ferric phosphate (No. 33) was studied in DFT-HSE06, where its calculated least direct gap equals 4.38 eV.
Within DFT-r2SCAN, RuLa$_{4}$Ge (No. 15) is found to have a magnetic moment of 0.08 μB per atom.
RuTe2 (Pa-3) (gap: own, wavelength: 365, period: 100, width: 30, height: 150) was studied in Meep, on r²SCAN, where its wire-grid extinction ratio at 365 nm equals 52.8 dB and its wire-grid transmittance at 365 nm equals 57 %.
Within DFT-r2SCAN, Ti$_{2}$Sc$_{2}$O$_{5}$Se$_{2}$ (No. 139) is found to have a hole mass (in the ab plane) of 0.49 m_e.
Within DFT-PBEsol, CaS2 (I4/mcm) is found to have a formation energy of -1.44 eV per atom.
NbMo5PtAl (Pmm2) was studied in HSE12s+SOC, where its calculated band gap equals 0.00 eV.
Within a dielectric-dependent hybrid + SOC, the barium titanate–potassium niobate heterointerface, (001) orientation, at the in-plane lattice constant of BaTiO$_{3}$ is found to have a hole barrier from the first layer into the second of 0.080 eV, a calculated first layer's gap of 3.187 eV and a calculated second layer's gap of 2.891 eV.
Within r²SCAN+rVV10, TcCu$_{2}$Cl$_{6}$ (No. 148) is found to have a hole mass (in the ab plane) of 7.0 m_e and a hole mass (along c) of 28 m_e.
Within DFT-r2SCAN, InCuPdHf (No. 216) ((110) in-plane biaxial strain of +3%) is found to have a lowest optical phonon at the zone centre (negative if imaginary) of 81.25 cm⁻¹.
Si on the Y site neighboring Zr on the Y site ($\mathrm{Si_{Y}}$–$\mathrm{Zr_{Y}}$) in bixbyite yttria was studied in DFT-r2SCAN, where its metastable transition level above valence band (+2/+1) equals 3.93 eV and its metastable transition level above valence band (+1/0) equals 3.29 eV.
α-germanium selenide was studied in HSE06 with spin-orbit coupling, where its calculated band gap equals 1.36 eV. When it is measured, the band gap is 1.16 eV (orthorhombic).
C$_{16}$H$_{17}$ClN$_{4}$OS (No. 2) was studied in r²SCAN+rVV10, where its distance to the next valence band equals 0.05 eV.